We ran r²SCAN+rVV10 on F4LiO2Re [P-42_1m] and found that its volume of the conventional unit cell is 189.0 Å³ and its number of atoms in the cell is 16.
When W4Ni3 [P6/mmm] is calculated with r2SCAN, the unit cell volume (Z = 1) is 93.89 Å³.
When Ca2C3 (calcium carbide) [Pnnm] is calculated with MACE-MPA-0+D3(BJ) (machine-learned potential), the unit-cell volume is 162.7 Å³ and the number of formula units Z is 2.
We ran r2SCAN on intermetallic SrCa3Au [Pm-3m] and found that its cell volume V is 200.7 Å³ and its number of formula units Z is 1.